{"formula": "Li2PbO2", "sg": "P-3m1", "xc": "PBE", "conventional cell volume [Å³]": 62.65, "number of atoms in the cell": 5}
{"formula": "Ag8Cd", "sg": "I4/mmm", "xc": "r2SCAN", "conventional cell volume (18 atoms) [Å³]": 316.7}
{"formula": "BaIrAl2In2", "sg": "Pmc2_1", "xc": "HISS", "conventional cell volume (12 atoms) [Å³]": 278.7, "volume per atom [Å³]": 23.23}
{"formula": "Cu2AuAl", "sg": "Fm-3m", "xc": "MACE-MPA-0 (machine-learned potential)", "conventional cell volume [Å³]": 226.0, "number of formula units Z": 4}
{"formula": "BaTa4O6", "sg": "P4/mmm", "xc": "r2SCAN", "conventional cell volume (Z = 1) [Å³]": 143.1, "volume per atom [Å³]": 13.01}
{"formula": "1T-NiTe2", "sg": "P-3m1", "xc": "r2SCAN", "conventional cell volume (3 atoms) [Å³]": 70.17, "volume per atom [Å³]": 23.39}
{"formula": "Ca4Ag3Bi", "sg": "R-3m", "xc": "PET-OMat-S (machine-learned potential)", "conventional cell volume (hexagonal axes) [Å³]": 654.7, "number of formula units Z": 3}
{"formula": "La2NBi", "sg": "P4/nmm", "xc": "SevenNet-0 (machine-learned potential)", "conventional cell volume (8 atoms) [Å³]": 224.7}
{"formula": "ZrPdIn2", "sg": "P4/mmm", "xc": "PBEsol", "conventional cell volume (Z = 1) [Å³]": 76.67}
{"formula": "B11 TiAg", "sg": "P4/nmm", "xc": "r2SCAN", "conventional cell volume (4 atoms) [Å³]": 68.52}
{"formula": "TiTaCr", "sg": "C2", "xc": "r2SCAN", "conventional cell volume (Z = 16) [Å³]": 739.7, "volume per atom [Å³]": 15.41}
{"formula": "Zr9Pb2C8", "sg": "R-3m", "xc": "r²SCAN+rVV10", "conventional cell volume (hexagonal axes, 57 atoms) [Å³]": 852.1}
{"formula": "In2Ga4P3As3", "sg": "P1", "xc": "PBEsol", "conventional cell volume (Z = 1) [Å³]": 276.6}
{"formula": "NiPt", "sg": "R-3m", "xc": "PBEsol", "conventional cell volume (hexagonal axes) [Å³]": 77.99, "number of formula units Z": 3}
{"formula": "AgAc2O4", "sg": "I4/mmm", "xc": "r²SCAN+rVV10", "conventional cell volume (Z = 2) [Å³]": 224.3}
{"formula": "TiTa2Ru4Al", "sg": "R-3m", "xc": "r2SCAN", "conventional cell volume (hexagonal axes, Z = 3) [Å³]": 354.5}
{"formula": "LiGaSe2", "sg": "Ima2", "xc": "revPBE+D3(BJ)", "conventional cell volume (32 atoms) [Å³]": 708.5}
{"formula": "Sc6AlN7", "sg": "I4/mmm", "xc": "N12", "conventional cell volume [Å³]": 298.2, "number of atoms in the cell": 28}
{"formula": "KSnP", "sg": "R3m", "xc": "r²SCAN+rVV10", "conventional cell volume (hexagonal axes, Z = 3) [Å³]": 261.9}
{"formula": "Ni4Ag4Ge", "sg": "I4/mmm", "xc": "PBEsol", "conventional cell volume [Å³]": 246.2, "number of formula units Z": 2}
{"formula": "Ga2InP3", "sg": "P3m1", "xc": "MACE-MPA-0 (machine-learned potential)", "conventional cell volume (Z = 2) [Å³]": 273.9}
{"formula": "ZrNb2C", "sg": "Cmmm", "xc": "SG4", "conventional cell volume (8 atoms) [Å³]": 127.2, "volume per atom [Å³]": 15.90}
{"formula": "ZnTiO3", "sg": "Cmc21", "xc": "SevenNet-0+D3(BJ) (machine-learned potential)", "conventional cell volume (20 atoms) [Å³]": 213.3}
{"formula": "Mg2Pd", "sg": "Fm-3m", "xc": "EAM (force field)", "conventional cell volume [Å³]": 286.9, "number of formula units Z": 4, "volume per atom [Å³]": 23.91}
{"formula": "Ba4Sn11RuO16", "sg": "P1", "xc": "HSEsol", "conventional cell volume (Z = 1) [Å³]": 595.2}
{"formula": "MgPt2Ni", "sg": "I4/mmm", "xc": "PBEsol", "conventional cell volume [Å³]": 112.0, "number of formula units Z": 2}
{"formula": "Hf2SnN", "sg": "R-3m", "xc": "HISS", "conventional cell volume (hexagonal axes) [Å³]": 200.1, "number of formula units Z": 3}
{"formula": "Zr2TiGe2", "sg": "P4/mbm", "xc": "PBEsol", "conventional cell volume [Å³]": 179.5, "number of atoms in the cell": 10, "volume per atom [Å³]": 17.95}
{"formula": "Pd2GeSi", "sg": "Cm", "xc": "MACE-MPA-0 (machine-learned potential)", "conventional cell volume [Å³]": 497.5, "number of formula units Z": 8}
{"formula": "Cs2LuGaO4", "sg": "P1", "xc": "r2SCAN", "conventional cell volume (48 atoms) [Å³]": 1048, "volume per atom [Å³]": 21.84}
{"formula": "wurtzite HgS", "sg": "P63mc", "xc": "PBE0", "conventional cell volume [Å³]": 104.2, "number of formula units Z": 2, "volume per atom [Å³]": 26.04}
{"formula": "Li6SiTe", "sg": "Pmmm", "xc": "PBEsol", "conventional cell volume [Å³]": 196.8, "number of atoms in the cell": 8}